First-principles data

According to r2SCAN+rVV10, Sr3Pd4Bi2 (C2/m, no. 12) has a 4d orbital population per Pd atom (occupied states) of 9.6, a mean energy of the filled palladium 4d states measured from the Fermi level of -2.74 eV, a 6s orbital population per Bi atom (occupied states) of 1.8, a mean energy of the filled bismuth 6s states measured from the Fermi level of -11.27 eV, a 6p orbital population per Bi atom (occupied states) of 4.0 and a mean energy of the filled bismuth 6p states measured from the Fermi level of -2.84 eV.
According to r2SCAN+rVV10, C9H13Cl2NO2 (P2_1, no. 4) has a 2p orbital population per N atom (occupied states) of 3.3, a VBM-referenced center of mass of the occupied N 2p partial DOS of -4.53 eV, a 3p orbital population per Cl atom (occupied states) of 5.0 and a VBM-referenced center of mass of the occupied Cl 3p partial DOS of -2.81 eV.
According to r2SCAN meta-GGA, Hf4TaFe5 (P4/mmm, no. 123) has a 5d orbital population per Hf atom (occupied states) of 3.2, a mean energy of the filled hafnium 5d states measured from the Fermi level of -2.40 eV, a 5d orbital population per Ta atom (occupied states) of 4.0, a mean energy of the filled tantalum 5d states measured from the Fermi level of -2.79 eV, a 3d orbital population per Fe atom (occupied states) of 6.9 and a mean energy of the filled iron 3d states measured from the Fermi level of -1.74 eV.
According to r2SCAN meta-GGA, BaNiGa4 (Pmma, no. 51) has a 5p orbital population per Ba atom (occupied states) of 5.9, a mean energy of the filled barium 5p states measured from the Fermi level of -13.87 eV, a 3d orbital population per Ni atom (occupied states) of 8.9, a mean energy of the filled nickel 3d states measured from the Fermi level of -2.35 eV, a 4s orbital population per Ga atom (occupied states) of 1.2 and a mean energy of the filled gallium 4s states measured from the Fermi level of -6.09 eV.
At the r2SCAN meta-GGA level, 6H-perovskite Ba3LuRu2O9 shows a 5p orbital population per Ba atom (occupied states) of 5.9, a VBM-referenced center of mass of the occupied Ba 5p partial DOS of -12.05 eV, a 5d orbital population per Lu atom (occupied states) of 1.3, a VBM-referenced center of mass of the occupied Lu 5d partial DOS of -3.89 eV, a 4f orbital population per Lu atom (occupied states) of 14 and a VBM-referenced center of mass of the occupied Lu 4f partial DOS of -2.90 eV.
According to r2SCAN meta-GGA, Sb2P5O16 (Pc, no. 7) has a 5s orbital population per Sb atom (occupied states) of 1.5, a VBM-referenced center of mass of the occupied Sb 5s partial DOS of -6.74 eV, a 5p orbital population per Sb atom (occupied states) of 1.3, a VBM-referenced center of mass of the occupied Sb 5p partial DOS of -6.41 eV, a 3p orbital population per P atom (occupied states) of 1.1 and a VBM-referenced center of mass of the occupied P 3p partial DOS of -6.98 eV.
At the r2SCAN meta-GGA level, CaGa3Ge (Cm, no. 8) shows a 4s orbital population per Ga atom (occupied states) of 1.1, a mean energy of the filled gallium 4s states measured from the Fermi level of -6.76 eV, a 4p orbital population per Ga atom (occupied states) of 2.2, a mean energy of the filled gallium 4p states measured from the Fermi level of -3.97 eV, a 4s orbital population per Ge atom (occupied states) of 1.4 and a mean energy of the filled germanium 4s states measured from the Fermi level of -8.75 eV.
At the r2SCAN+rVV10 level, C4H4O6Pb (P2_12_12_1, no. 19) shows a 2p orbital population per C atom (occupied states) of 2.2, a VBM-referenced center of mass of the occupied C 2p partial DOS of -5.98 eV, a 2p orbital population per O atom (occupied states) of 4.7 and a VBM-referenced center of mass of the occupied O 2p partial DOS of -3.63 eV.
At the r2SCAN meta-GGA level, MgB2C2 (Pnnm) shows a 2p orbital population per B atom (occupied states) of 2.3, a 2p orbital population per C atom (occupied states) of 3.6 and a VBM-referenced center of mass of the occupied C 2p partial DOS of -4.08 eV.
At the r2SCAN meta-GGA level, Y3Rh4Ga2 (C2/m, no. 12) shows a 4p orbital population per Ga atom (occupied states) of 2.2 and a mean energy of the filled gallium 4p states measured from the Fermi level of -3.08 eV.
At the r2SCAN+rVV10 level, RbRuHCl6 (P-1, no. 2) shows a 3p orbital population per Cl atom (occupied states) of 5.4 and a VBM-referenced center of mass of the occupied Cl 3p partial DOS of -2.79 eV.
At the r2SCAN meta-GGA level, Au4Ga2Sn5 (C2/m, no. 12) shows a 5s orbital population per Sn atom (occupied states) of 1.7, a mean energy of the filled tin 5s states measured from the Fermi level of -6.77 eV, a 5p orbital population per Sn atom (occupied states) of 2.4 and a mean energy of the filled tin 5p states measured from the Fermi level of -3.38 eV.
According to r2SCAN meta-GGA, PrBi2O4I (P4/mmm, no. 123) has a 2p orbital population per O atom (occupied states) of 5.0, a VBM-referenced center of mass of the occupied O 2p partial DOS of -2.41 eV, a 5p orbital population per I atom (occupied states) of 5.5 and a VBM-referenced center of mass of the occupied I 5p partial DOS of -1.30 eV.
At the r2SCAN+U level, InAlCr2O6 (R3, no. 146) shows a 3d orbital population per Cr atom (occupied states) of 4.1, a VBM-referenced center of mass of the occupied Cr 3d partial DOS of -2.14 eV, a 2p orbital population per O atom (occupied states) of 5.0 and a VBM-referenced center of mass of the occupied O 2p partial DOS of -3.39 eV.
According to r2SCAN+rVV10, Sn4SI6 (C2/m, no. 12) has a 5s orbital population per Sn atom (occupied states) of 1.9, a VBM-referenced center of mass of the occupied Sn 5s partial DOS of -5.60 eV, a 5p orbital population per Sn atom (occupied states) of 1.7, a 3p orbital population per S atom (occupied states) of 4.6, a VBM-referenced center of mass of the occupied S 3p partial DOS of -3.11 eV and a 5p orbital population per I atom (occupied states) of 5.2.
At the r2SCAN+rVV10 level, Rb3Sr2CaCl9 (P-3m1, no. 164) shows a 4p orbital population per Rb atom (occupied states) of 6.0, a VBM-referenced center of mass of the occupied Rb 4p partial DOS of -9.00 eV, a 3p orbital population per Cl atom (occupied states) of 5.8 and a VBM-referenced center of mass of the occupied Cl 3p partial DOS of -0.87 eV.